trigonal Y3ZnGa3Ge2 [No. 157], neutral O interstitial (O_i), 27-atom supercell by DFT-r2SCAN → density of states within about 0.4 eV of the Fermi level 0.334 states/eV per atom
tetragonal Ba3Lu2O7 [No. 139], pressure: 6 GPa by SG4 → density of states within about 0.4 eV of the Fermi level 0.779 states/eV per atom
orthorhombic platinum silicide [No. 62], Cu-for-Pt substitution (Cu_Pt), x_Cu = 25% by DFT-PBEsol → density of states within about 0.4 eV of the Fermi level 0.284 states/eV per atom
tetragonal CaMg2Pt2 [No. 139] by r²SCAN+SOC → density of states within about 0.4 eV of the Fermi level 0.332 states/eV per atom
tetragonal MnIr3 [No. 139], up-up-down magnetic order by DFT-r2SCAN → density of states within about 0.4 eV of the Fermi level 0.806 states/eV per atom, spin polarisation near the Fermi level 4.34 %, largest spin moment on one atom 3.555 μB
tetragonal CaMnNiP2 [No. 119] by DFT-r2SCAN (remark: doubtful: it relaxed to a cell whose proportions differ from the given one's by over 8%) → density of states within about 0.4 eV of the Fermi level 0.475 states/eV per atom
anti-CdI2-type tantalum hemicarbide by DFT-PBEsol → density of states within about 0.4 eV of the Fermi level 0.288 states/eV per atom, shear modulus (Hill average) 149.2 GPa, Young's modulus (Hill average) 378.6 GPa, elastic constant C11 495.9 GPa, elastic constant C12 169.4 GPa, elastic constant C13 151.4 GPa
D019 Ti3In [No. 194] by DFT-r2SCAN → density of states within about 0.4 eV of the Fermi level 1.129 states/eV per atom
tetragonal TiTaMoAl [No. 99], Hf-for-Ta substitution (Hf_Ta), 1/8 substitution by BLYP → density of states within about 0.4 eV of the Fermi level 0.594 states/eV per atom
cubic Ni3PtSi8 [No. 221] by OFR2 → density of states within about 0.4 eV of the Fermi level 0.270 states/eV per atom, energy of mixing from NiSi2 and PtSi2 in the Fm-3m structure 19.70 meV/atom
V8Rh [I4/mmm], neutral V vacancy (next to 8 V), 27-atom cell by r²SCAN+rVV10+SOC → density of states within about 0.4 eV of the Fermi level 1.111 states/eV per atom
tetragonal Hf4ZrMn5 [No. 123], spin-paired calculation by v2-sregTM → density of states within about 0.4 eV of the Fermi level 1.496 states/eV per atom